As2 Ba1 La1 Ni2 (space group P$\bar{3}$m1) by TPSS (remark: doubtful: it includes the strain energy of another functional's geometry) → formation energy from the elements -0.90 eV atom⁻¹
Ba2 O21 Se2 Ta6 (space group C2/m), at 300 K by r²SCAN → lattice thermal conductivity 2.1 W/m-K, κ$_{lat}$ without phonon-isotope scattering 2.1 W/m-K, phonon thermal conductivity for a grain size of 100 nm 1.9 W/m-K, lattice component of thermal diffusivity 0.98 mm²/s, ρc_v 2.19 MJ/(m³ K), heat-capacity-weighted anharmonic phonon linewidth as a percentage of frequency 3.8